With r2SCAN+rVV10, we obtain for PaSc3Cs4Se8 in R-3m a nearest-neighbour bond length d(Sc–Se) of 2.77 Å, a nearest-neighbour bond length d(Pa–Se) of 2.87 Å and a nearest-neighbour bond length d(Cs–Se) of 3.47 Å.

With r²SCAN, we obtain for Ti4Lu2O11 in C2/c an E above hull of 5 meV/atom, an E_coh of 6.96 eV per atom and a D_calc of 6.04 g cm⁻³.

Calculations on NbZr2Ge6 in C222 with r²SCAN yield an interband ε2 at 3 eV of 20 and an interband ε2 at 5 eV of 15.

With r²SCAN, we obtain for Ti2Ca3O7 in Imm2 a highest longitudinal piezoelectric constant e of 8.16 C/m2, a largest longitudinal piezoelectric modulus d of 63.7 pC/N, a max. piezo charge constant d (shear mode) of 62.0 pC/N, a hydrostatic d coefficient magnitude of 40.5 pC/N, a maximum g33 over all directions of 59.2 mV m/N and a maximum k_t² of 42.2 %.

Calculations on GaInScCa in P4mm with r²SCAN yield a Ca 3d partial density of states at the Fermi level per eV per Ca atom of 0.29, a Sc 3d partial density of states at the Fermi level per eV per Sc atom of 0.84, an In 5s partial density of states at the Fermi level per eV per In atom of 0.042, an In 5p partial density of states at the Fermi level per eV per In atom of 0.32, a Ga 4s partial density of states at the Fermi level per eV per Ga atom of 0.038 and a Ga 4p partial density of states at the Fermi level per eV per Ga atom of 0.35.

With HSE06, we obtain for Be5MgS2Te4 in P3m1 (+3% axial strain along [0001] at fixed cross-section) a lowest zone-centre optic mode frequency (negative when imaginary) of 35.20 1/cm.

With r²SCAN, we obtain for AlCu2Ac in R-3m a plasma energy ħω_p of 4.86 eV, an rms Fermi velocity ⟨v_F²⟩^(1/2) of 5.75 ×10⁵ m/s, a λ × ρ0 of 13.7 ×10⁻¹⁶ Ω m², a ħω_p,min of 3.75 eV, a largest principal plasma frequency of 5.33 eV and a ρ0λ along the best axis of 12.4 ×10⁻¹⁶ Ω m².

Calculations on BiMgBa2As in Cmc21 (absolute temperature 600 K) with r2SCAN+rVV10 yield a phonon frequency below which 50% of the heat is carried for a grain size of 100 nm of 39 1/cm and a phonon frequency below which 90% of the heat is carried for a grain size of 100 nm of 90 1/cm.

With r²SCAN, we obtain for AuNdGe in P63mc a C11 of 182 GPa, a C12 of 78.2 GPa, a C13 of 67.0 GPa, a C33 of 93.5 GPa and a C44 of 49.2 GPa.

With BEEF-vdW, we obtain for the (100) surface of SrGeOSe2 in P212121 (4.6 Å film) (remark: doubtful: it includes the strain energy of another functional's geometry) an E_surf of 0.35 J/m^2.

With r²SCAN, we obtain for SnRh6La2B in R-3m a formation energy of -0.63 eV per atom.

Calculations on C5H6N2O5 in P-1 with HSE06+D3(BJ) (remark: doubtful) yield a me* of 6.92 m₀.